First-principles data

Formula; Symmetry; System; Theory; Result
YV6Sn6(10-11) surface; P6/mmm, #191; terminated by 2 Sn, with 3 V beneath; r2SCAN; work function 4.41 eV
C2H18N8O8P2; P-1; electrons; r2SCAN with spin–orbit coupling; "peak relaxation-time-normalized power factor at 300 K 4.0 ×10¹⁰ W/(m K² s); peak relaxation-time-normalized power factor at 600 K 9.8 ×10¹⁰ W/(m K² s); peak relaxation-time-normalized power factor at 900 K 13 ×10¹⁰ W/(m K² s)"
Cs2CuBr3; C2/c, #15; -; r2SCAN+rVV10; "Bader partial charge averaged over Cs sites 0.83 e; Bader partial charge averaged over Cu sites 0.46 e; Bader partial charge averaged over Br sites -0.71 e"
PdAu2Zn2; R-3m, #166; -; r2SCAN; "lightness in the CIE L*a*b* color space 87; a* -3; CIELAB b* 21; metric chroma C*ab 21"
In5Ge; Cmmm, #65; -; r2SCAN; heat of formation 0.10 eV atom⁻¹
C12H12CoN4O4; C2/c, #15; -; r2SCAN+rVV10; "TMF 42 K; Curie–Weiss temperature -42 K; magnon energy bandwidth 7.2 meV; largest spin-wave velocity 6.0 km/s"
C10H9BrRu; P21/m, #11; -; r2SCAN+rVV10; "per-atom electron population of the occupied Ru(4d) states 6.8; ruthenium 4d band centre (filled states only, valence band top at zero) -0.72 eV; per-atom electron population of the occupied C(2p) states 3.1; per-atom electron population of the occupied H(1s) states 0.7; hydrogen 1s band centre (filled states only, valence band top at zero) -6.70 eV; per-atom electron population of the occupied Br(4p) states 5.1"
Mg3Si6As8; P4332, #212; -; r2SCAN shifted to the HSE06 gap; "static index of refraction (electronic only) 3.01; optical dielectric constant 9.05; index of refraction at 589 nm 3.44; optical absorption edge at 1 μm⁻¹ (direct transitions only) 2.37 eV; calculated onset–gap separation (E_onset − E_gap) 0.01 eV; optical absorption edge at 10 μm⁻¹ (direct transitions only) 2.57 eV"
AgAl3Sb2Te2; Pmc21; -; HSE06; calculated minimum direct band gap 1.68 eV
GdMo2SbO9; C2/c, #15; -; r2SCAN; "me* at 8° from [10−1] 2.3 m_0; me* at 5° from [101] 3.5 m_0; electron m* (∥ b) 4.0 m_0"
Na2Sc2RuO6; C2/m, #12; -; r2SCAN; separation of the two highest valence bands in the VBM spin channel 0.55 eV
WC (10-10) [P-6m2] grown on MgSc2S4 (100) [Fd-3m]; -; -; r2SCAN+rVV10; minimum interfacial distance 1.79 angstrom